Simulation summary

formula, space group, theory, remark, total magnetic moment per formula unit [μB]
tetragonal FeV4Si, P4/mcc, PBE, -, 0.00
La2Ni12As7, P-6, PBE, -, 0.00
orthorhombic In2NiSc, Cmcm, r2SCAN, -, 0.00
hexagonal AgI, P63mc, r2SCAN+rVV10, -, 0.00
rhombohedral Fe2PI, R-3m, PBEsol, another spin order may be lower, 1.9
PaSn2Se4, Pbam, r2SCAN+rVV10, -, 0.00
orthorhombic Ag2LiRbCl4, I222, r2SCAN+rVV10, -, 0.00
L21 InAg2Gd, -, PBE, -, 0.00
orthorhombic Zn11Gd3, Immm, PBE, -, 21.79
MgMn2F6, R3, r2SCAN+U, -, 0.00
cubic Cr5CuSe8, F-43m, r2SCAN, -, 15.00
Sc2TaAs2N, P63/mmc, r2SCAN+rVV10, -, 0.00
Cs2NiSb2, Pmma, r2SCAN, -, 0.00
B2 MnNi, Pm-3m, LDA, -, 4.26
tetragonal Ag8Ge, I4/mmm, r2SCAN+rVV10, -, 0.00
monoclinic Tl4BS3Br, Cm, PBEsol, -, 0.00